Calculated properties

At the r2SCAN level, LiZrPdIn (F-43m) shows a net magnetic moment of 0.00 μB per formula unit.
At the r2SCAN level, TiNi6Sb (P4/mmm) shows a net magnetic moment of 0.00 μB per formula unit.
At the r2SCAN level, ScRh$_{2}$Al (#166) shows a net magnetic moment of 0.00 μB per formula unit.
According to rev-vdW-DF2, cadmium pertechnetate (#164) has a net magnetic moment of 0.00 μB per formula unit.
According to r2SCAN, CrMn$_{7}$Si$_{2}$B$_{3}$ (#59) has a net magnetic moment of 10.90 μB per formula unit.
According to RPBE, Fe7Pt4Ni3 (Pm) (remark: another spin order may be lower) has a net magnetic moment of 22.64 μB per formula unit.
At the r2SCAN+rVV10 level, double perovskite barium indium niobate shows a net magnetic moment of 0.00 μB per formula unit.
At the M06-SX level, ZrVSe$_{2}$Te$_{2}$ (#10) (remark: another spin order may be lower) shows a net magnetic moment of 1.62 μB per formula unit.
According to r2SCAN, HfNi$_{15}$Sn$_{4}$ (#123) has a net magnetic moment of 0.00 μB per formula unit.
According to r2SCAN+U, MoB$_{2}$O$_{6}$ (#5) has a net magnetic moment of 0.00 μB per formula unit.
According to r2SCAN+SOC, TaMoCo$_{5}$Ni (#123) (remark: another spin order may be lower) has a net magnetic moment of 1.85 μB per formula unit.
According to r2SCAN, LiAlSiS$_{4}$ (#7) has a net magnetic moment of 0.00 μB per formula unit.